## Pd3Pt12Ru (P4/mmm, tetragonal)
r²SCAN+D3(BJ)-ATM results
DOS within ~0.4 eV of E_F: 1.416 states/eV per atom

## CoIr7Pd4 (C2, monoclinic)
v2-sregTM results
DOS within ~0.4 eV of E_F: 1.105 states/eV per atom
spin polarization P close to the Fermi level: 2.31 %
max. atomic spin moment m_s: 1.921 μ_B

## Ge2HfNbPt2 (Pmn21, orthorhombic)
LDA (VWN) results
DOS within ~0.4 eV of E_F: 0.489 states/eV per atom

## Au3Ga4SbSr2 (C222, orthorhombic)
HSE06 results
DOS within ~0.4 eV of E_F: 0.327 states/eV per atom

## BaMg4Ge2Si (P4/mmm)
r²SCAN+SOC results
DOS within ~0.4 eV of E_F: 0.145 states/eV per atom

## In4Rb (I4/mmm, tetragonal), neutral In monovacancy (4-fold site), supercell of 25 atoms
HISS results
DOS within ~0.4 eV of E_F: 0.317 states/eV per atom

## chromium titanium aluminium carbide (P63/mmc, hexagonal)
optB88-vdW results
DOS within ~0.4 eV of E_F: 0.693 states/eV per atom
spin polarization P close to the Fermi level: 13.78 %
max. atomic spin moment m_s: 0.688 μ_B

## CN3VW3 (P3m1, trigonal)
LDA results
DOS within ~0.4 eV of E_F: 0.414 states/eV per atom

## CoNiPt4 (P4/nmm, tetragonal), +4.5% shear, axes [110] and [001]
r2SCAN results
DOS within ~0.4 eV of E_F: 0.853 states/eV per atom
spin polarization P close to the Fermi level: -47.27 %
max. atomic spin moment m_s: 2.196 μ_B

## CaFe2Si2 (I4/mmm)
r²SCAN+rVV10 results
DOS within ~0.4 eV of E_F: 0.491 states/eV per atom
spin polarization P close to the Fermi level: 17.15 %
max. atomic spin moment m_s: 2.234 μ_B

## C3CaHf9Mg2 (P-3m1, trigonal)
LDA results
DOS within ~0.4 eV of E_F: 0.698 states/eV per atom

## Mg3Pt2Au (P4/mmm)
HSE06 results
DOS within ~0.4 eV of E_F: 0.210 states/eV per atom

## HfW2 (P63/mmc, hexagonal), Ta incorporated on the W sublattice (6-fold site), 1 in every 24 substituted
r2SCAN results
DOS within ~0.4 eV of E_F: 0.496 states/eV per atom

## Ca2MgAu3Al4 (C222), Sn substituting for Al (site 3 of 3), 1 in 12
r²SCAN+D3(BJ)-ATM results
DOS within ~0.4 eV of E_F: 0.465 states/eV per atom

## BaO8Ta3 (C2/m, monoclinic), cell parameters taken from BaV3O8
BEEF-vdW results
DOS within ~0.4 eV of E_F: 0.324 states/eV per atom

## Fe9Se8 (Fm-3m, cubic)
PBEsol results
remark: doubtful
DOS within ~0.4 eV of E_F: 0.891 states/eV per atom
spin polarization P close to the Fermi level: -50.92 %
max. atomic spin moment m_s: 1.883 μ_B

## TiRh2Al (I4/mmm), neutral Rh vacancy, 32-atom cell
mBEEF results
DOS within ~0.4 eV of E_F: 0.352 states/eV per atom

## Se7Sn5 (C2/m, monoclinic)
PBEsol results
remark: doubtful: the average over energy may be far from the value at the Fermi level itself, and can even change the other way
DOS within ~0.4 eV of E_F: 0.315 states/eV per atom

## NpO2Se2Th (Imma, orthorhombic)
r²SCAN+SOC results
remark: doubtful
DOS within ~0.4 eV of E_F: 0.158 states/eV per atom